{"compound": "CdGa2SiAs4", "space_group": "I-42m, tetragonal", "method": "LDA", "volume of the conventional unit cell [Å³]": 363.1, "number of atoms in the cell": 16, "volume per atom [Å³]": 22.70}
{"compound": "BaSi4O9", "space_group": "C2, monoclinic", "method": "r2SCAN+rVV10", "volume of the conventional unit cell (Z = 2) [Å³]": 315.6}
{"compound": "Ca4NBiTe", "space_group": "Cmcm, orthorhombic", "method": "PBEsol", "volume of the conventional unit cell (28 atoms) [Å³]": 721.5}
{"compound": "Sc2PdAl", "space_group": "P4/mmm, tetragonal", "method": "r2SCAN", "volume of the conventional unit cell (4 atoms) [Å³]": 74.36}
{"compound": "NiAlSi", "space_group": "P4/nmm, tetragonal", "method": "r2SCAN", "volume of the conventional unit cell [Å³]": 82.80, "number of atoms in the cell": 6}
{"compound": "BaPt4Ag", "space_group": "F-43m, cubic", "method": "PBEsol", "volume of the conventional unit cell (Z = 4) [Å³]": 450.1, "volume per atom [Å³]": 18.75}
{"compound": "Sr2RhO2S2", "space_group": "Imm2, orthorhombic", "method": "PBE", "volume of the conventional unit cell [Å³]": 261.8, "number of formula units Z": 2}
{"compound": "Ta2VCo2Cu", "space_group": "C2/m", "method": "r2SCAN+rVV10", "volume of the conventional unit cell [Å³]": 157.1, "number of atoms in the cell": 12, "volume per atom [Å³]": 13.09}